1. triclinic C$_{7}$H$_{7}$LaN$_{2}$O$_{8}$ in No. 2: r2SCAN+rVV10 exfoliation energy without relaxing the layer 41.9 meV/Å², layer spacing in the crystal 6.20 Å, shortest contact between layers 1.73 Å